DFT results

InGa3N4 (I-42m) by DFT-PBEsol → unit cell volume 196.8 Å³, number of formula units Z 2
hafnium platinum selenide (Hf₃Pt₂Se₁₀) (C2/m) by HSE06+D3 → unit cell volume (Z = 2) 732.8 Å³
LaAl₄ intermetallic (I4/mmm) by PET-OMAD-S (machine-learned potential) → unit cell volume 205.1 Å³, number of atoms in the cell 10
CaY₄Bi₅ intermetallic (Immm) by r2SCAN+rVV10 → unit cell volume (20 atoms) 632.0 Å³, volume per atom 31.60 Å³
ZrInAl2 (P4/mmm) by optB88-vdW → unit cell volume 76.49 Å³, number of formula units Z 1
PdS2Cl2 (C2/m) by rev-vdW-DF2 → unit cell volume 207.4 Å³, number of formula units Z 2
BN₈Sc₇ (Cmmm) by DFT (LDA) → unit cell volume 332.1 Å³, number of atoms in the cell 32, volume per atom 10.38 Å³
titanium vanadium oxide (TiVO₄) (P2₁) by r2SCAN+U → unit cell volume 113.5 Å³, number of formula units Z 2